Calculated properties

compound, symmetry, case, theory, result
BaI2, P-62m, -, r²SCAN+rVV10, static permittivity 11.2
tetragonal C2HfSi, P-4m2, +1% biaxial strain parallel to (001), DFT-PBE, calculated band gap 0.00 eV